First-principles data

At the MACE-MPA-0 (machine-learned potential) level, tetragonal O2SeV2 (I4/mmm, No. 139) shows a volume of the conventional unit cell (10 atoms) of 132.6 Å³ and a volume per atom of 13.26 Å³.
At the r2SCAN+rVV10 level, orthorhombic CeSe3Y (Cmcm, No. 63) shows a volume of the conventional unit cell (20 atoms) of 539.0 Å³ and a volume per atom of 26.95 Å³.
According to PBE0, SrSnF6 (Fm-3m) has a volume of the conventional unit cell (Z = 4) of 673.6 Å³.
According to r2SCAN, L21 CuNi2Sn has a volume of the conventional unit cell (Z = 4) of 207.2 Å³.
According to AM05, tetragonal AsIn4P3 (P-4m2, No. 115) has a volume of the conventional unit cell of 213.2 Å³ and a number of atoms in the cell of 8.
According to r2SCAN+U+rVV10, monoclinic Cl6CrRbTl2 (P2_1/c, No. 14) has a volume of the conventional unit cell (Z = 2) of 567.8 Å³.
According to PBE, Na2SnCl6 (P4/mnc) has a volume of the conventional unit cell (Z = 2) of 524.8 Å³.
At the PET-OMat-S (machine-learned potential) level, tetragonal CrLa2O4 (I4/mmm, No. 139) shows a volume of the conventional unit cell (Z = 2) of 201.8 Å³.
At the PBEsol level, Fe3Co4Sn2 (P-3m1) shows a volume of the conventional unit cell (Z = 1) of 113.8 Å³.
According to r2SCAN, orthorhombic Ba2O7SrZr2 (Cmc2_1, No. 36) has a volume of the conventional unit cell of 754.6 Å³, a number of atoms in the cell of 48 and a volume per atom of 15.72 Å³.
According to PET-OMat-S (machine-learned potential), Cr8Ru (I4/mmm) has a volume of the conventional unit cell (Z = 2) of 213.9 Å³.
At the PBE level, beta-P4Ru shows a volume of the conventional unit cell (15 atoms) of 236.7 Å³ and a volume per atom of 15.78 Å³.
At the r2SCAN+rVV10 level, MnRuCl6 (C2/m) shows a volume of the conventional unit cell of 363.5 Å³ and a number of atoms in the cell of 16.
At the PET-OMAD-S+D3(BJ) (machine-learned potential) level, rhombohedral Bi2STe2 (R-3m, No. 166) shows a volume of the conventional unit cell (hexagonal axes, 15 atoms) of 431.4 Å³.
According to r2SCAN, tetragonal S4Sc3 (I4/mmm, No. 139) has a volume of the conventional unit cell of 275.8 Å³ and a number of atoms in the cell of 14.
According to PBE+D3(BJ), zinc-blende GaN (F-43m) has a volume of the conventional unit cell of 93.38 Å³, a number of atoms in the cell of 8 and a volume per atom of 11.67 Å³.
At the HSE06 level, monoclinic AsGe3P3Sb2Zn3 (Cm, No. 8) shows a volume of the conventional unit cell of 563.3 Å³ and a number of formula units Z of 2.
According to rev-vdW-DF2, cubic Br6Cs2GaIn (Fm-3m, No. 225) has a volume of the conventional unit cell (40 atoms) of 1418 Å³.
At the HSE06 level, rhombohedral BrCa2CuO2 (R-3m, No. 166) shows a volume of the conventional unit cell (hexagonal axes) of 345.1 Å³, a number of formula units Z of 3 and a volume per atom of 19.17 Å³.
According to r2SCAN, V2CoPd (P4/mmm) has a volume of the conventional unit cell (4 atoms) of 51.76 Å³.
At the revPBE level, HfNbC2 (P4/mmm) shows a volume of the conventional unit cell (Z = 1) of 47.97 Å³.
According to r2SCAN, trigonal CeCsF6Na (P-31c, No. 163) has a volume of the conventional unit cell of 400.9 Å³ and a number of formula units Z of 2.
At the PBEsol level, rhombohedral NiRuSi4 (R-3m, No. 166) shows a volume of the conventional unit cell (hexagonal axes, Z = 3) of 251.4 Å³.
At the r2SCAN0 level, rhombohedral BiF48In8Sc7 (R-3, No. 148) shows a volume of the conventional unit cell (hexagonal axes) of 3093 Å³ and a number of formula units Z of 3.
At the r2SCAN level, B19 PtTi shows a volume of the conventional unit cell (Z = 2) of 61.76 Å³.
At the PBEsol level, rhombohedral GaHf2N (R-3m, No. 166) shows a volume of the conventional unit cell (hexagonal axes, 12 atoms) of 180.8 Å³.
According to LDA, tetragonal Co3Hf2NiSi4 (P-4m2, No. 115) has a volume of the conventional unit cell of 127.1 Å³ and a number of formula units Z of 1.
According to optB88-vdW, Ruddlesden–Popper O7Sr3Ti2 (I4/mmm, No. 139) has a volume of the conventional unit cell of 312.7 Å³ and a number of atoms in the cell of 24.
According to LDA, trigonal Hg3MgO4 (P3m1, No. 156) has a volume of the conventional unit cell of 122.9 Å³, a number of formula units Z of 1 and a volume per atom of 15.36 Å³.
According to HSE06, double perovskite F6K2LiSc has a volume of the conventional unit cell of 549.6 Å³ and a number of formula units Z of 4.
According to HSE06, hexagonal BeO (P6_3/m, No. 176) has a volume of the conventional unit cell of 96.87 Å³ and a number of formula units Z of 6.
According to MACE-MPA-0 (machine-learned potential), trigonal AlAs2In2Sb (P3m1, No. 156) has a volume of the conventional unit cell of 176.1 Å³ and a number of atoms in the cell of 6.